Formula & Space group & Method & Spontaneous polarization [μC/cm2] & Switching energy barrier ΔE (upper limit) [meV per atom] & Polar double-well depth (upper bound) [meV per atom] & Upper bound on the ideal switching field [MV/cm] & Excess energy of the non-polar reference phase over the polar crystal [meV per atom] \\
\hline
GeTa$_2$O$_6$ & Cc & r2SCAN meta-GGA & 27.5 & 3.8 & 3.8 & 2.7 & 3.8 \\